DFT results

SrLaAlO4 [C2/m], O vacancy by r2SCAN, against HSE06's band edges -> oxygen-vacancy donor ionization energy (EC − ED) 0.87 eV